{"compound": "Mn3Ge5", "space_group": "P-4n2, #118", "system": "(001) slab, outermost layer Mn, subsurface 2 Ge", "method": "DFT (r2SCAN)", "electron work function [eV]": 4.2}